First-principles data

DFT-r2SCAN predicts that La6AsP3Se2 in C2 (+0.8% biaxial strain in the (100) plane) has a longest La bond length in the first coordination shell of 3.141 Å and a (100) out-of-plane strain of -0.722 %.